Computed values

crystal & space group & functional & total magnetic moment [μB per formula unit] \\
\hline
cesium lead zinc fluoride Cs2PbZnF6 & #99 & PBE0 & 0.00 \\